When triclinic C14H16AuS6 [P-1, no. 2] is calculated with r²SCAN+rVV10, the elastic tensor component C11 is 34.9 GPa, the elastic tensor component C12 is 8.9 GPa, the elastic tensor component C13 is 17.9 GPa, the elastic tensor component C22 is 25.2 GPa, the elastic tensor component C23 is 4.1 GPa and the elastic tensor component C33 is 21.4 GPa.
We ran DFT (r2SCAN) on monoclinic ZrY5 [Cm, no. 8] and found that its elastic tensor component C11 is 82.3 GPa, its elastic tensor component C12 is 23.5 GPa, its elastic tensor component C13 is 27.3 GPa, its elastic tensor component C22 is 92.0 GPa, its elastic tensor component C23 is 27.9 GPa and its elastic tensor component C33 is 85.8 GPa.
When hexagonal Sn4Ir6La [P-6m2, no. 187] is calculated with DFT (r2SCAN), the elastic tensor component C11 is 271 GPa, the elastic tensor component C12 is 162 GPa, the elastic tensor component C13 is 142 GPa, the elastic tensor component C33 is 264 GPa and the elastic tensor component C44 is 62.3 GPa.
We ran DFT (r2SCAN) on tetragonal Ag2PrSi2 [I4/mmm, no. 139] and found that its elastic tensor component C11 is 172 GPa, its elastic tensor component C12 is 54.1 GPa, its elastic tensor component C13 is 72.2 GPa, its elastic tensor component C33 is 169 GPa, its elastic tensor component C44 is 76.0 GPa and its elastic tensor component C66 is 53.9 GPa.
When monoclinic Ba2TeO5 [C2, no. 5] is calculated with DFT (r2SCAN), the elastic tensor component C11 is 71.7 GPa, the elastic tensor component C12 is 30.0 GPa, the elastic tensor component C13 is 24.5 GPa, the elastic tensor component C22 is 55.3 GPa, the elastic tensor component C23 is 45.6 GPa and the elastic tensor component C33 is 54.0 GPa.
We ran r²SCAN+rVV10 on BaLaAlSe4 [P21/m] (remark: elastically unstable) and found that its elastic tensor component C11 is 76.4 GPa, its elastic tensor component C12 is 21.3 GPa, its elastic tensor component C13 is 28.2 GPa, its elastic tensor component C22 is 69.5 GPa, its elastic tensor component C23 is 17.3 GPa and its elastic tensor component C33 is 85.9 GPa.
When hexagonal SnPdCe [P-62m, no. 189] is calculated with DFT (r2SCAN), the elastic tensor component C11 is 138 GPa, the elastic tensor component C12 is 52.1 GPa, the elastic tensor component C13 is 69.9 GPa, the elastic tensor component C33 is 141 GPa and the elastic tensor component C44 is 47.9 GPa.
When monoclinic AuLa4Se2S [P2/m, no. 10] is calculated with r²SCAN+rVV10, the elastic tensor component C11 is 108 GPa, the elastic tensor component C12 is 48.0 GPa, the elastic tensor component C13 is 56.3 GPa, the elastic tensor component C22 is 112 GPa, the elastic tensor component C23 is 60.8 GPa and the elastic tensor component C33 is 98.8 GPa.